DFT results

DFT-r2SCAN predicts that Fe<sub>2</sub>PtGa<sub>3</sub> in P4/mmm, #123 (remark: doubtful: it relaxed to a cell whose proportions differ from the given one's by over 8%) has a mean atomic volume of 13 A^3/atom.